DFT-r2SCAN predicts that hexagonal NaTl₂ (#191) has a unit cell volume of 85.08 Å³ and a number of formula units Z of 1. r²SCANh predicts that rhombohedral CdGaSbS (#160) has a cell volume V (hexagonal axes, 12 atoms) of 324.0 Å³. DFT-PBE predicts that tetragonal BaSrGe₂O₆ (#123) has a cell volume of 123.3 Å³ and a number of atoms in the cell of 10. DFT-HSE06 gives monoclinic Na₂Ge₂Se₅ (#14) a unit-cell volume of 2160 Å³ and a number of atoms in the cell of 72. optB88-vdW predicts that In2Ga4Te3S3 (Cm) has a volume of the unit cell (24 atoms) of 683.1 Å³. DFT-r2SCAN predicts that cubic K₃Sb (#225) has a volume of the conventional unit cell (Z = 4) of 604.0 Å³. GFN1-xTB (tight binding) gives orthorhombic In₅NP₃As (#44) a unit-cell volume of 494.4 Å³ and a number of formula units Z of 2. DFT-PBE gives hexagonal FeGe a cell volume (6 atoms) of 86.69 Å³ and a volume per atom of 14.45 Å³. EAM (force field) gives tetragonal WCuNi₂ (#119) (remark: doubtful: it relaxed to a cell whose proportions differ from the given one's by over 8%) a cell volume V (8 atoms) of 96.46 Å³. DFT-r2SCAN predicts that orthorhombic Ti₄Ga₃Al (#47) has a volume of the unit cell of 124.6 Å³ and a number of atoms in the cell of 8. optB86b-vdW predicts that trigonal BePt₁₇O₃₆ (#164) has a unit cell volume (Z = 1) of 628.6 Å³. DFT-r2SCAN predicts that trigonal MnRu₂Al₃ (#164) has a conventional cell volume (6 atoms) of 80.40 Å³.